Calculated properties

| crystal | symmetry | method | potential-well depth of the polar phase (upper limit) [meV atom⁻¹] | energy of the nonpolar reference structure relative to the polar phase [meV atom⁻¹] |
|---|---|---|---|---|
| BiAg2O3 | Pnn2 | r2SCAN meta-GGA | 12.7 | 12.7 |
| KSe3 | C2 | r2SCAN+rVV10 | 48.6 | 48.6 |